Simulation summary

1. Hg2CdSSe2 [#36]: r²SCAN volume of the conventional unit cell 674.5 Å³, number of atoms in the cell 24, volume per atom 28.11 Å³
2. CoCuOSe [#160]: PET-MAD-S 1.6 (machine-learned potential) conventional cell volume (hexagonal axes) 167.2 Å³, number of formula units Z 3
3. Hf2ZrGa3 [Cmmm]: GGA-PBEsol unit cell volume (Z = 2) 214.2 Å³
4. AlAg2 [#63]: SevenNet-l3i5 (machine-learned potential) volume of the unit cell 204.9 Å³, number of formula units Z 4
5. In4N3Sb [#6]: r²SCAN+SOC conventional cell volume (Z = 1) 155.1 Å³
6. WCdCa2O6 [#146]: PET-OMat-S (machine-learned potential) cell volume (hexagonal axes) 412.3 Å³, number of atoms in the cell 30
7. AgW5 [#65]: HISS cell volume (Z = 2) 192.1 Å³
8. Ag2Mg [#194]: GGA-PBE conventional cell volume 237.4 Å³, number of atoms in the cell 12, volume per atom 19.78 Å³
9. Y12Ge5S28 [#1]: r²SCAN volume of the unit cell 969.8 Å³, number of atoms in the cell 45, volume per atom 21.55 Å³
10. Sn2NiCu3Au2 [#38]: r²SCAN+rVV10 volume of the unit cell (Z = 2) 246.7 Å³
11. rutile VO2: GGA-PBEsol cell volume (Z = 2) 57.84 Å³
12. Zn2SeS [#115]: r²SCAN cell volume (4 atoms) 84.44 Å³
13. AlSr2O4 [#139]: r²SCAN conventional cell volume 180.0 Å³, number of formula units Z 2
14. SnZnLa2O6 [#14]: r²SCAN unit-cell volume 262.6 Å³, number of atoms in the cell 20, volume per atom 13.13 Å³
15. Ni4Re [#87]: GGA-PBEsol unit-cell volume 110.8 Å³, number of formula units Z 2
16. AlInP2 [#115]: GFN1-xTB (tight binding) unit cell volume 95.00 Å³, number of atoms in the cell 4